Calculated properties

Formula  Space group  Theory  Remark  Result
Sc2AlN3  P-3m1  PBEsol  -  conventional cell volume 61.22 Å³; number of formula units Z 1
CuKO  I4/mmm  HSE06  -  volume of the unit cell (24 atoms) 482.2 Å³; volume per atom 20.09 Å³
RbK2ReO4  I-4  revPBE0  -  cell volume V (Z = 2) 333.2 Å³
Sr2InTaO6  R-3  r2SCAN  -  unit cell volume (hexagonal axes) 403.5 Å³; number of atoms in the cell 30; volume per atom 13.45 Å³
KRbSbF5  Cmcm  HSEsol  -  unit cell volume (32 atoms) 574.7 Å³
K2Cu(SeO4)2·6H2O Tutton's salt  -  r2SCAN+U+rVV10  -  unit-cell volume (62 atoms) 663.4 Å³
FeBeTe2  P-4m2  r2SCAN+rVV10  -  cell volume 99.32 Å³; number of atoms in the cell 4; volume per atom 24.83 Å³
AlGaLi2Si2  P-4m2  HSE06  -  conventional cell volume 102.1 Å³; number of formula units Z 1; volume per atom 17.02 Å³
KSrTaO4  P4/nmm  r2SCAN  -  unit cell volume (Z = 2) 209.0 Å³
Sn3PbSe4  Cmmm  LDA  -  unit cell volume (16 atoms) 418.7 Å³; volume per atom 26.17 Å³
WNbTa2O8  P-1  PET-MAD-S 1.6 (machine-learned potential)  -  cell volume V (12 atoms) 138.9 Å³; volume per atom 11.58 Å³
In4Au3Eu2  P-62m  r2SCAN  -  unit cell volume (Z = 4) 880.2 Å³
BiBaCs  Pnma  r2SCAN+rVV10  -  conventional cell volume 591.5 Å³; number of formula units Z 4
Bi4O5Se  P2/c  r2SCAN+rVV10  -  volume of the conventional unit cell 351.2 Å³; number of formula units Z 2; volume per atom 17.56 Å³
CuOCN  R3m  r2SCAN+rVV10  -  volume of the conventional unit cell (hexagonal axes) 147.6 Å³; number of formula units Z 3
Pd2AgAuZn  Cmcm  PET-OMAD-S (machine-learned potential)  -  cell volume V (20 atoms) 301.3 Å³; volume per atom 15.06 Å³
TaKO2S  P4mm  PBEsol  -  unit cell volume (Z = 1) 90.06 Å³
Li3Cu3MgTe4  R3m  r2SCAN+rVV10  -  unit cell volume (hexagonal axes) 670.6 Å³; number of formula units Z 3
Al3Zr2Sc  Imma  r2SCAN  -  unit cell volume 461.5 Å³; number of atoms in the cell 24
VFeMg30O32  P4/mmm  r2SCAN+U  -  cell volume V (Z = 1) 599.0 Å³
VLiF4  I4_1md  r2SCAN+rVV10  -  volume of the unit cell (Z = 4) 252.5 Å³
rock-salt SnTe  Fm-3m  LDA  -  volume of the unit cell (8 atoms) 244.0 Å³
VNb4N5  Amm2  r2SCAN  -  unit cell volume (20 atoms) 208.4 Å³
Sn6Se2Te3S  C2  PET-MAD-S 1.6 (machine-learned potential)  doubtful: the cells may differ in a second way, such as a distortion that only some of them made, so their differences needn't come from the stated change  unit-cell volume 724.6 Å³; number of formula units Z 2
CuAl  P2/m  MACE-MPA-0 (machine-learned potential)  -  unit cell volume 81.34 Å³; number of formula units Z 3
cubic perovskite MgCsF3  -  r2SCAN  -  volume of the unit cell (5 atoms) 73.76 Å³
purple plague (Al2Au)  -  HSE06  -  unit cell volume 217.8 Å³; number of formula units Z 4
La3As2Te  Immm  r2SCAN  -  unit cell volume (12 atoms) 374.4 Å³
V2NbFrO8  P-3m1  r2SCAN+U  -  cell volume 229.6 Å³; number of formula units Z 1
V2BiRb2CsO8  P-3m1  r2SCAN  -  conventional cell volume 257.7 Å³; number of atoms in the cell 14
WNb2La2SrO12  I4_1/a  r2SCAN  -  cell volume 1030 Å³; number of atoms in the cell 72; volume per atom 14.31 Å³
NiSeS  Imma  r2SCAN  -  unit-cell volume 446.6 Å³; number of atoms in the cell 24